Simulation summary

compound	space group	functional	N(E$_{F}$) [per eV per atom]
Sr2Rh12Si7	P-6	r2SCAN	0.48